Simulation summary

Calculations on Mg on Ga's site in zinc-blende GaN (F-43m) (in the growth that favours it most) with r²SCAN with HSE06 band edges (remark: further charges may be stable) yield a formation energy with the Fermi level at midgap of 1.05 eV. With r2SCAN meta-GGA, we obtain for ScZr2Ge2 (P4/mbm, #127) an interband contribution to ε2 at 3 eV of 13 and an interband contribution to ε2 at 5 eV of 11. Calculations on Ba6Se3TeS2 (C2/m, #12) with PET-OMAD-S (machine-learned potential) yield a formation energy per atom of -1.99 eV/atom. Calculations on FeCoSn4 (I422, #97) with r2SCAN meta-GGA yield a density of states at the Fermi level of 0.43 per eV per atom. With r2SCAN meta-GGA, we obtain for Sr2AgF8 (Immm, #71) (T = 300 K) an ω at 50% κph accumulation of 59 cm^-1 and an ω at 90% κph accumulation of 227 cm^-1. With r2SCAN meta-GGA, we obtain for Tl2Ta3NbO11 (C2/c, #15) a formation energy per atom of -2.69 eV/atom. With r²SCAN+U+rVV10, we obtain for RbLiFe2Cl8 (C2/m, #12) a total magnetic moment per atom of 0.00 μB per atom. Calculations on SOD-ZnO with HSE06 hybrid DFT yield a calculated band-gap energy of 2.70 eV. Experiment gives ZnO (phase not stated) a band gap of 3.37 eV (bulk literature value). With optB86b-vdW, we obtain for Ge3Se5F2 (P2_1, #4) a total magnetic moment per atom of 0.00 μB per atom. Calculations on Pr3WO6Cl3 (P6_3/m, #176) with r2SCAN meta-GGA yield a valence-band separation Ev1 − Ev2 of 0.01 eV. Calculations on CsLaCdPo3 (Cmcm) with r²SCAN+rVV10 yield an energy above hull (E_hull) of 0.0 meV atom⁻¹, a cohesive energy per atom of 3.43 eV/atom, a mass density of 6.78 g/cm3 and a ΔEf with SOC of -1.063 eV/atom. Calculations on amorphous Mg0.6Al0.4O1.2 on InGaP2 with r2SCAN meta-GGA (remark: a learned potential made the glass; this method failed its lab check) yield a ρ (insulator) of 2.823 g/cm3 and a gate dielectric optical permittivity ε_opt of 2.707. With r²SCAN with HSE06 band edges, we obtain for the Ag_{i} defect in MgO (at the allowed chemical potentials that minimize its formation energy) a formation energy with the Fermi level at midgap of 9.95 eV. With r2SCAN meta-GGA, we obtain for K2NaAlO3 (C2/m, #12) a total magnetic moment per atom of 0.00 μB per atom. Calculations on KNaPrNbO5 (P4/nmm, #129) with r²SCAN shifted to the HSE06 gap yield a n(E ⊥ c) at 589 nm of 1.91 and an index of refraction along c at a wavelength of 589 nm of 1.89. With r²SCAN+U, we obtain for CsCr(CO3)2 (R-3, #148) (T = 600 K) a median group velocity vg of the heat carriers in the most thermally resistive direction of 2.1 km s⁻¹ and a median phonon scattering time for heat-carrying modes in the direction of poorest heat conduction of 6.4 ps.